First-principles data

At the PET-MAD-S 1.6 (machine-learned potential) level, LaTlTe2 (R3m) shows a wavenumber of the lowest-lying optical phonon at the Brillouin zone centre (negative if imaginary) of 35.16 cm⁻¹, a κ_l,avg (300 K) of 0.447 W/m·K, an in-plane (⊥ c) lattice thermal conductivity at room temperature of 0.530 W/m·K, a κ_L,c(300 K) of 0.280 W/m·K and a directionally averaged lattice thermal conductivity at room temperature without isotope scattering of 0.447 W/m·K.

At the DFT (r2SCAN) level, Os12P24H (Pm) (without spin polarization) shows a D_calc of 9.38 g/cm^3, a cohesive energy of the solid of 5.44 eV per atom and a total density of states (TDOS) at E_F of 0.128 per eV per atom.

According to DFT (r2SCAN), the 193Ir Mössbauer spectrum of IrFePuU (F-43m) has a δ_IS (Ir, rel. to Ir metal) of 1.59 mm/s and a QS(Ir) of 0.00 mm/s.

At the r2SCAN+rVV10 with HSE06 band edges level, a cubic SrMg(110) contact to β-ThCl4(101) (remark: this method failed a lab check: a barrier's change between two metals on one substrate) shows an n-type barrier height of 0.44 eV and a p-type barrier height of 4.64 eV.

At the DFT (r2SCAN) level, In2NiCa (Cmcm) (remark: metallic, and in good metals electrons carry most of the heat) shows a carrier thermal conductivity at room temperature according to the Wiedemann–Franz law of 49 W/m·K, a ratio of bulk modulus to shear modulus of 1.83, a longitudinal sound velocity v_L of 4.15 km s⁻¹, a shear sound velocity of 2.33 km s⁻¹, a v_m of 2.59 km s⁻¹, a Debye temperature of 278 K and a minimum lattice thermal conductivity of 0.64 W/m·K.

According to DFT (r2SCAN), RuFr2O2F4 (C2/m) has a hull distance of 0.0 meV/atom, a D_calc of 6.11 g/cm^3 and a formation energy E_f calculated with spin–orbit coupling (SOC) of -2.132 eV per atom.

According to r2SCAN+SOC, a Cd-for-Mg substitution in Pt6Mg2B (Fm-3m) (1 of 8 replaced) (remark: doubtful: it includes the strain energy of another functional's geometry) has a substitution energy of 1.39 eV.

At the HSEsol level, ZnMnSr2O2Se2 (Cm) shows a theoretical bandgap of 2.72 eV.

At the DFT (r2SCAN) level, Sr2ZnO6Se (Pc) shows a D_calc of 4.49 g/cm^3, a formation energy ΔE_cp relative to the most competing phases of 100 meV/atom and a cohesive energy of the solid of 4.41 eV per atom.

At the r2SCAN shifted to the HSE06 gap level, Li4OsTcO6 (C2) shows a n(0) of 2.45, an ε_∞ of 6.02, a n at 589 nm of 2.57, a zero-frequency electronic birefringence Δn(0) of 0.695, a 589 nm birefringence of 1.069 and a photon energy at which the direct absorption coefficient reaches 1 μm⁻¹ of 1.94 eV.

According to hybrid DFT (HSE06), Ag5SiS4 (Pmmn) has a theoretical bandgap of 0.00 eV.

According to DFT (r2SCAN), Al4ZnAs4Se (R3m) has a theoretical bandgap of 1.84 eV.

According to DFT (r2SCAN), IrSnS (P2_1/c) has a shear modulus G of 72.0 GPa, a modulus of elasticity of 182 GPa, a Poisson's ratio σ of 0.26, a D_calc of 9.98 g/cm^3, a B of 126 GPa and a universal anisotropy of 0.45.

At the a dielectric-dependent hybrid + SOC level, the junction between Ba0.5Sr0.5Hf0.75Sn0.25O3 and Sr0.5Pb0.5SnO3 grown on Ba0.5Sr0.5Hf0.75Sn0.25O3(001) shows a valence band offset E_v(Ba0.5Sr0.5Hf0.75Sn0.25O3) − E_v(Sr0.5Pb0.5SnO3) of -0.872 eV, a theoretical energy gap of Ba0.5Sr0.5Hf0.75Sn0.25O3 of 6.441 eV and a theoretical energy gap of Sr0.5Pb0.5SnO3 of 3.136 eV.

According to DFT (r2SCAN), Al2ZnSc (Cmcm) has a Fermi-level density of states of 0.28 per eV per atom.

At the r2SCAN+rVV10 level, monoclinic SrBi2O4(100)/rhombohedral RbNdS2(10-14) shows a work of interfacial separation of 0.40 J m⁻², a shortest interatomic distance across the interface of 2.59 Å and a potential step due to the interface dipole of -0.19 eV.